monoclinic Cu2Lu2S2TeSe (Cm)
functional: r²SCAN
cell volume per atom: 22.3 Å³/atom

CuCdGaS3 (Cm), Zn on Ga's site
functional: r2SCAN, against HSE06's band edges
acceptor ionization energy: 0.52 eV
deepest defect energy level (above the VBM or below the CBM, whichever is closer): 0.52 eV
photon energy ħω_max at the maximum of the defect emission band: 0.82 eV
classical barrier for nonradiative carrier capture: 2.34 eV

cubic Sc2O3 (Ia-3), Mg on Sc's site next to a vacancy of Sc
functional: PBE0
remark: Mg_Sc–v_Sc(+2) can rearrange into a lower defect; the host may rearrange around Mg_Sc–v_Sc(+2); Mg_Sc–v_Sc(+1) can rearrange into a lower defect; the host may rearrange around Mg_Sc–v_Sc(+1)
double donor level (2+/+) above Ev: 0.75 eV

monoclinic BeCs2O2 (C2/m)
functional: r2SCAN shifted to the HSE06 gap
long-wavelength index of refraction: 1.71
ε∞: 2.94
n at 589 nm: 1.75
zero-frequency electronic birefringence Δn(0): 0.081
birefringence Δn at 589 nm: 0.099
Abbe number Vd: 32

triclinic PbSnCd2PSb3 (P1)
functional: r²SCAN
mean separation ⟨d⟩ between lead and its 4 closest neighbors: 2.854 Å

orthorhombic In3NAs2 (Imm2)
functional: PBEsol
cell volume per atom: 23.2 Å³/atom

hexagonal CoRbCl3 (P6_3/mmc), at 300 K
functional: r2SCAN+U+rVV10
median mean free path of heat carriers: 5.7 nm
median phonon group velocity (heat-carrying modes): 2.5 km/s
median lifetime of heat-carrying phonons: 2.1 ps

θ-TaN (P-6m2), dilute point defect Ba_Ta
functional: r²SCAN
remark: with a chemical potential of -1.59 eV for the replaced atom
ΔH_sol (elemental solute reference): 6.97 eV

tetragonal Ag4Y3Ca (P4/mmm)
functional: r²SCAN
mean Bader basin volume V_Bader of Ca: 15.4 Å³
mean Bader basin volume V_Bader of Y: 17.2 Å³
mean Bader basin volume V_Bader of Ag: 31.6 Å³

CaCuMg6O8 (P4/mmm)
functional: r2SCAN+U
energy width ΔE of the hyperbolic window: 0.28 eV
average interband ε₂ between 800 and 2500 nm: 0.90

SrZn(SeO3)2 (P21/c)
functional: r2SCAN + spin-orbit coupling
spin splitting ΔEVB: 0.00 meV
spin-splitting parameter α of the valence band: 0.00 eV Å
spin splitting ΔCB: 0.00 meV
spin-splitting parameter α of the conduction band: 0.00 eV Å

1T-TiS2 (P-3m1)
functional: r2SCAN+rVV10 with HSE06 band edges
p-type Fermi-level pinning energy relative to the valence band maximum: 0.43 eV
EC − EF at the n-type dopability limit: -0.77 eV